1. tetragonal tin monophosphide, 119Sn Mössbauer spectrum: r²SCAN Sn Mössbauer isomer shift with respect to CaSnO3 or SnO2 2.37 mm/s, nuclear quadrupole splitting of Sn 0.24 mm/s, principal EFG component V_zz at the Sn site -2.90 ×10²¹ V/m², asymmetry parameter η of the Sn EFG tensor 0.00